We ran M06 on SrAl2C2 (space group P-3m1) and found that its theoretical Eg is 1.93 eV. We ran r²SCAN+U on BaMnO2Br (space group Cmcm) (T/K = 600) and found that its median speed of heat-carrying phonons along the highest-κ direction is 3.0 km/s and its median lifetime of heat-carrying phonons along the direction of highest thermal conductivity is 0.90 ps.